Bi6ScNb3O18 (P1) was studied in r2SCAN with spin–orbit coupling, where its spin splitting ΔE_VB equals 3 meV, its SOC-induced conduction-band spin splitting equals 110 meV and its CB spin-splitting coefficient α equals 0.74 eV Å.
Within LDA, Pb3Sn (Pmmn, orthorhombic) is found to have a N(E) within ~0.2 eV of E_F of 0.244 states/eV per atom.